DFT results

## rhombohedral ScSb3Te6 in R-3m, rhombohedral
r2SCAN+rVV10 results
mass-specific heat capacity at room temperature: 0.210 J g⁻¹ K⁻¹